Simulation summary

Crystal	Symmetry	Theory	Unit cell volume [Å³]	Number of atoms in the cell	Volume per atom [Å³]
chalcopyrite copper aluminium diselenide	I-42d, No. 122	SCAN	342.9	16	21.43